r2SCAN+rVV10 gives LiSc3Br8 (R-3m, No. 166) an E above hull of 0.0 meV per atom, a cohesive energy per atom of 4.01 eV per atom, a density of states at the Fermi energy of 0.24 per eV per atom, a bare linear specific-heat coefficient γb of 6.8 mJ/(mol K²) and a density of 4.04 g/cm³.
r²SCAN predicts that Ca2HfNbAs4 (P2/m, No. 10) has an E above hull of 57 meV per atom, a cohesive energy per atom of 4.70 eV per atom, a density of states at the Fermi energy of 0.38 per eV per atom, a bare linear specific-heat coefficient γb of 7.12 mJ/(mol K²), a density of 6.16 g/cm³ and an energy of formation including the spin-orbit interaction of -1.142 eV per atom.
r²SCAN gives TaRu2P (Pnma, No. 62) an E above hull of 0.0 meV per atom, a cohesive energy per atom of 6.65 eV per atom, a density of states at the Fermi energy of 0.30 per eV per atom, a bare linear specific-heat coefficient γb of 2.80 mJ/(mol K²), a density of 12.26 g/cm³ and an energy of formation including the spin-orbit interaction of -0.666 eV per atom.
r²SCAN gives LaMg4Co (Pmma, No. 51) an E above hull of 100 meV per atom, a cohesive energy per atom of 2.59 eV per atom, a density of states at the Fermi energy of 0.46 per eV per atom, a bare linear specific-heat coefficient γb of 6.42 mJ/(mol K²) and a density of 3.60 g/cm³.
PBEsol+DMFT predicts that TiVAs (P4/nmm, No. 129) has a coefficient of the T-linear term in the electronic heat capacity of 7.377 mJ/(mol K²).
r²SCAN gives ZrCu2Zn (Fm-3m, No. 225) an E above hull of 0.0 meV per atom, a cohesive energy per atom of 3.99 eV per atom, a density of states at the Fermi energy of 0.31 per eV per atom, a bare linear specific-heat coefficient γb of 2.92 mJ/(mol K²) and a density of 8.06 g/cm³.
r2SCAN+rVV10, harmonic, at constant volume gives In4GeSb2Te (I-42m) a harmonic vibrational heat capacity at 298 K calculated with r2SCAN of 192.8 J/(mol K).
r²SCAN predicts that CrFe (P4/nmm, No. 129) has an E above hull of 152 meV per atom, a cohesive energy per atom of 3.92 eV per atom, a density of states at the Fermi energy of 0.79 per eV per atom, a bare linear specific-heat coefficient γb of 3.74 mJ/(mol K²) and a density of 7.25 g/cm³.
harmonic phonons (r2SCAN+U, with PBEsol+U's Born charges) gives Ni2GeO4 (Fd-3m) an upper limit over lower limit of the lowest-frequency gap in the r2SCAN+U phonon spectrum (set to 1 without a gap) of 1.27, a r2SCAN+U ZPE of 71.8 meV per atom, a vibrational entropy at 298 K (r2SCAN+U) of 115.5 J/(mol K) and a vibrational heat capacity Cv at 298 K from r2SCAN+U harmonic phonons of 129.5 J/(mol K).
PBEsol+DMFT gives the (11-20) surface of PdCo2NiGe2 (P3m1) (4.0 Å film) a coefficient of the T-linear term in the electronic heat capacity of 61.14 mJ/(mol K²).
r2SCAN+rVV10 predicts that an amorphous solid of 100.0% C by atoms, at 2.3 g/cm³ (remark: a learned potential made the glass) has a lattice vibrational entropy at 300 K of 0.687 k_B per atom and a vibrational zero-point energy of 162 meV per atom.
PBEsol+DMFT predicts that LuCoNiAs2 (P4/nmm, No. 129) has a coefficient of the T-linear term in the electronic heat capacity of 7.075 mJ/(mol K²).
PBEsol+DMFT gives Fe2LaO (Imma, No. 74) a coefficient of the T-linear term in the electronic heat capacity of 60.68 mJ/(mol K²).
r²SCAN gives SrCO3 (P21/m) a vibrational entropy at 50 K of 8.5 J/(mol K), a vibrational entropy at 100 K of 31.5 J/(mol K), a vibrational entropy at 200 K of 72.5 J/(mol K), a vibrational entropy at 298 K of 102.5 J/(mol K), a vibrational entropy at 600 K of 167.5 J/(mol K) and a vibrational entropy at 1000 K of 224.0 J/(mol K). Experimentally, SrCO3 (SOL-A) has a standard entropy of 23.2 cal/(mol K) (298 K).
r²SCAN gives Pd2CuAu2 (C2/m, No. 12) an E above hull of 28 meV per atom, a cohesive energy per atom of 3.89 eV per atom, a density of states at the Fermi energy of 0.33 per eV per atom, a bare linear specific-heat coefficient γb of 3.90 mJ/(mol K²), a density of 14.51 g/cm³ and an energy of formation including the spin-orbit interaction of -0.114 eV per atom.
PBEsol+DMFT gives CoAlGe (P4/nmm, No. 129) a coefficient of the T-linear term in the electronic heat capacity of 5.172 mJ/(mol K²).